Simulation summary

Compound & Space group & Case & Method & Remark & Result \\
\hline
SrZr4(AsO4)6 & R-3 & Si on As's site & r2SCAN with HSE06 band edges & further charges may be stable & unpaired electron number in the q = 0 state 1; unpaired electron number in the q = -1 state 0.00 \\
CuAuSe$_{4}$ & P2$_{1}$/m & P-for-Se substitution ($\mathrm{P_{Se}}$), Wyckoff 2e, x = 0.57, y = 0.25, z = 0.63 & r2SCAN with HSE06 band edges & - & unpaired electron number in the q = +1 state 0.00; unpaired electron number in the q = 0 state 1; unpaired electron number in the q = -1 state 0.00 \\
cubic spinel ZnGa$_{2}$O$_{4}$ & - & Zn on the Ga site ($\mathrm{Zn_{Ga}}$) & r2SCAN with HSE06 band edges & further charges may be stable & unpaired electron number in the q = 0 state 1; unpaired electron number in the q = -1 state 0.00 \\
Ca$_{2}$SnO$_{4}$ & Pbam & Sn self-interstitial ($\mathrm{Sn_{i}}$) & r2SCAN with HSE06 band edges & further charges may be stable & unpaired electron number in the q = +4 state 0.00; unpaired electron number in the q = +3 state 1; unpaired electron number in the q = +2 state 0.00; unpaired electron number in the q = +1 state 1; unpaired electron number in the q = 0 state 0.00 \\
double perovskite Ba2MgWO6 & Fm-3m & Mg on Ba's site & r2SCAN with HSE06 band edges & - & unpaired electron number in the q = +2 state 0.00; unpaired electron number in the q = +1 state 1; unpaired electron number in the q = 0 state 0.00 \\
Ca3InP3 & Pnma & Sn on In's site & r2SCAN with HSE06 band edges & - & unpaired electron number in the q = +1 state 0.00; unpaired electron number in the q = 0 state 1; unpaired electron number in the q = -1 state 0.00 \\
BaY2O4 & Pnma & Zr on Y's site, site 4c at 0.08 0.25 0.89 & r2SCAN with HSE06 band edges & further charges may be stable & unpaired electron number in the q = +1 state 0.00; unpaired electron number in the q = 0 state 1 \\
CuNb$_{3}$O$_{8}$ & P2$_{1}$/c & F-for-O substitution ($\mathrm{F_{O}}$), Wyckoff 4e, x = 0.15, y = 0.07, z = 0.45 & r2SCAN with HSE06 band edges & further charges may be stable & unpaired electron number in the q = +1 state 0.00; unpaired electron number in the q = 0 state 1 \\
SrCaMgSbAs & Cmc2$_{1}$ & Sb vacancy ($\mathrm{V_{Sb}}$) & r2SCAN+rVV10 with HSE06 band edges & - & unpaired electron number in the q = +2 state 1; unpaired electron number in the q = +1 state 0.00; unpaired electron number in the q = 0 state 1 \\
Ba$_{6}$Sc$_{2}$Al$_{4}$O$_{15}$ & P2/c & N-for-O substitution ($\mathrm{N_{O}}$), Wyckoff 2e, x = 0, y = 0.72, z = 0.25 & r2SCAN with HSE06 band edges & further charges may be stable & unpaired electron number in the q = +3 state 2; unpaired electron number in the q = +2 state 1; unpaired electron number in the q = 0 state 1; unpaired electron number in the q = -1 state 0.00 \\
Ag$_{2}$TeO$_{3}$ & P2$_{1}$/c & O vacancy ($\mathrm{V_{O}}$), Wyckoff 4e, x = 0.14, y = 0.61, z = 0.63 & r2SCAN with HSE06 band edges & further charges may be stable; From another starting structure this defect rearranged the whole cell, so a lower form exists, its energies are upper limits, and its levels may be wrong & unpaired electron number in the q = +2 state 0.00; unpaired electron number in the q = +1 state 1; unpaired electron number in the q = 0 state 0.00 \\
BaMgTe$_{2}$ & Pnma & Ba self-interstitial ($\mathrm{Ba_{i}}$) & r2SCAN+rVV10 with HSE06 band edges & further charges may be stable & unpaired electron number in the q = +2 state 0.00; unpaired electron number in the q = +1 state 1 \\
carlfriesite (CaTe$_{3}$O$_{8}$) & - & C-for-O substitution ($\mathrm{C_{O}}$), crystallographic site 8f, atomic coordinates (0.1, 0.24, 0.12) & r2SCAN with HSE06 band edges & - & unpaired electron number in the q = +4 state 0.00; unpaired electron number in the q = +2 state 0.00; unpaired electron number in the q = +1 state 1; unpaired electron number in the q = 0 state 0.00; unpaired electron number in the q = -2 state 0.00 \\
Ba$_{3}$Si$_{4}$P$_{6}$ & P2$_{1}$/m & Si vacancy ($\mathrm{V_{Si}}$), Wyckoff 2e, x = 0.83, y = 0.25, z = 0.3 & r2SCAN with HSE06 band edges & - & unpaired electron number in the q = +3 state 1; unpaired electron number in the q = +2 state 0.00; unpaired electron number in the q = +1 state 1; unpaired electron number in the q = 0 state 0.00 \\
Mg2TiO4 & P4122 & Ti on Mg's site, site 4a at 0 0.25 0 & r2SCAN with HSE06 band edges & - & unpaired electron number in the q = +2 state 0.00; unpaired electron number in the q = +1 state 1; unpaired electron number in the q = 0 state 2; unpaired electron number in the q = -1 state 3 \\
Sr2YSbO6 & P21/c & Sr vacancy & r2SCAN with HSE06 band edges & - & unpaired electron number in the q = +4 state 0.00; unpaired electron number in the q = +1 state 1; unpaired electron number in the q = 0 state 0.00; unpaired electron number in the q = -1 state 1; unpaired electron number in the q = -2 state 0.00 \\
beta-Si$_{3}$N$_{4}$ & - & interstitial As ($\mathrm{As_{i}}$) & r2SCAN with HSE06 band edges & further charges may be stable & unpaired electron number in the q = +3 state 0.00; unpaired electron number in the q = +2 state 1; unpaired electron number in the q = +1 state 0.00; unpaired electron number in the q = 0 state 1; unpaired electron number in the q = -1 state 0.00; unpaired electron number in the q = -3 state 0.00 \\
SrCaTeSe & R3m & Fe-for-Ca substitution ($\mathrm{Fe_{Ca}}$) & r2SCAN+rVV10 with HSE06 band edges & - & unpaired electron number in the q = +1 state 5; unpaired electron number in the q = 0 state 4; unpaired electron number in the q = -1 state 3 \\
BaBe$_{2}$Si$_{2}$O$_{7}$ & Pmn2$_{1}$ & K-for-Ba substitution ($\mathrm{K_{Ba}}$) & r2SCAN with HSE06 band edges & further charges may be stable & unpaired electron number in the q = 0 state 1; unpaired electron number in the q = -1 state 0.00 \\
GaAl$_{2}$N$_{3}$ & Cm & N on the Al site ($\mathrm{N_{Al}}$), Wyck. 2a, frac. coords. 0.67 0 0.33 & r2SCAN with HSE06 band edges & further charges may be stable & unpaired electron number in the q = +2 state 0.00; unpaired electron number in the q = +1 state 1; unpaired electron number in the q = 0 state 0.00; unpaired electron number in the q = -1 state 1; unpaired electron number in the q = -2 state 0.00 \\
Ca(N$_{3}$)$_{2}$ & Fddd & C-for-N substitution ($\mathrm{C_{N}}$), on the 16g position, fractional coordinates 0.12, 0.12, 0.5 & r2SCAN with HSE06 band edges & further charges may be stable & unpaired electron number in the q = 0 state 1; unpaired electron number in the q = -1 state 0.00 \\
ZnZrNb$_{2}$O$_{8}$ & P2 & Al-for-Zr substitution ($\mathrm{Al_{Zr}}$) & r2SCAN with HSE06 band edges & further charges may be stable & unpaired electron number in the q = +1 state 0.00; unpaired electron number in the q = 0 state 1; unpaired electron number in the q = -1 state 0.00 \\
rutile (TiO$_{2}$) & - & interstitial Zn ($\mathrm{Zn_{i}}$) & r2SCAN with HSE06 band edges & further charges may be stable & unpaired electron number in the q = +2 state 0.00; unpaired electron number in the q = +1 state 1 \\
LuTaO$_{4}$ & I4$_{1}$/a & O vacancy ($\mathrm{V_{O}}$) & r2SCAN with HSE06 band edges & further charges may be stable & unpaired electron number in the q = +2 state 0.00; unpaired electron number in the q = +1 state 1; unpaired electron number in the q = 0 state 0.00 \\
Mg$_{3}$SeS$_{2}$ & Immm & interstitial H ($\mathrm{H_{i}}$) & r2SCAN with HSE06 band edges & - & unpaired electron number in the q = +1 state 0.00; unpaired electron number in the q = 0 state 1; unpaired electron number in the q = -1 state 0.00 \\
wurtzite BN & - & Be-for-B substitution ($\mathrm{Be_{B}}$) & r2SCAN with HSE06 band edges & further charges may be stable & unpaired electron number in the q = 0 state 1; unpaired electron number in the q = -1 state 0.00 \\
CaSc$_{2}$O$_{4}$ & Cmcm & Ca vacancy ($\mathrm{V_{Ca}}$) & r2SCAN with HSE06 band edges & - & unpaired electron number in the q = +4 state 0.00; unpaired electron number in the q = +2 state 0.00; unpaired electron number in the q = +1 state 1; unpaired electron number in the q = 0 state 0.00; unpaired electron number in the q = -1 state 1; unpaired electron number in the q = -2 state 0.00 \\
Ag$_{2}$InAlTe$_{4}$ & I$\bar{4}$ & Al vacancy ($\mathrm{V_{Al}}$) & r2SCAN+rVV10 with HSE06 band edges & - & unpaired electron number in the q = 0 state 1; unpaired electron number in the q = -1 state 0.00; unpaired electron number in the q = -2 state 1; unpaired electron number in the q = -3 state 0.00 \\
Li$_{2}$HfO$_{3}$ & C2/c & Li vacancy ($\mathrm{V_{Li}}$), Wyckoff 4e, x = 0, y = 0.92, z = 0.25 & r2SCAN with HSE06 band edges & further charges may be stable & unpaired electron number in the q = +3 state 0.00; unpaired electron number in the q = 0 state 1; unpaired electron number in the q = -1 state 0.00 \\
K$_{3}$(SeO$_{4}$)F & I4/mcm & Ba-for-K substitution ($\mathrm{Ba_{K}}$), Wyck. 4a, frac. coords. 0 0 0.25 & r2SCAN with HSE06 band edges & further charges may be stable & unpaired electron number in the q = +1 state 0.00; unpaired electron number in the q = 0 state 1 \\
KBi$_{2}$CuS$_{4}$ & Cmc2$_{1}$ & Cu vacancy ($\mathrm{V_{Cu}}$) & r2SCAN with HSE06 band edges & further charges may be stable & unpaired electron number in the q = 0 state 1; unpaired electron number in the q = -1 state 0.00 \\
Mg$_{2}$CdZnS$_{4}$ & I$\bar{4}$2m & Mg vacancy ($\mathrm{V_{Mg}}$) & r2SCAN with HSE06 band edges & - & unpaired electron number in the q = +4 state 0.00; unpaired electron number in the q = +3 state 1; unpaired electron number in the q = +2 state 0.00; unpaired electron number in the q = 0 state 0.00; unpaired electron number in the q = -1 state 1; unpaired electron number in the q = -2 state 0.00 \\